First-principles data

Al3PbTa2 (Fmmm) by optB88-vdW → volume of the unit cell 543.9 Å³, number of atoms in the cell 24
Ba2CrF6 (Cmce) by PET-OMat-S (machine-learned potential) → volume of the unit cell 596.6 Å³, number of formula units Z 4
CaO4SrV (I4mm) by PBE → volume of the unit cell (Z = 2) 178.5 Å³
Ag3Cu2Zr3 (P-62m) by HSEsol → volume of the unit cell 142.5 Å³, number of formula units Z 1, volume per atom 17.81 Å³
Al2CuZr (P4/mmm) by SCAN → volume of the unit cell (4 atoms) 64.35 Å³
Lu2In2Se5S (Cm) by PET-OMAD-S+D3(BJ) (machine-learned potential) → volume of the unit cell 505.6 Å³, number of formula units Z 2
As2Ga2InN (P3m1) by r2SCAN → volume of the unit cell (12 atoms) 246.4 Å³, volume per atom 20.53 Å³
Ge2HfSi2Zr (F222) by PBEsol → volume of the unit cell 400.5 Å³, number of formula units Z 4